DFT results

1. NbVO4 (space group C2): r2SCAN+U shifted to the HSE06 gap refractive index at 589 nm (nearly perpendicular to the ab plane) 2.35, refractive index at 589 nm (along b) 2.62, refractive index at 589 nm (at 8° from a) 2.84
2. PCl3 (space group P63): HSE06+D3 (remark: without LO-TO splitting) top optical phonon 516 cm-1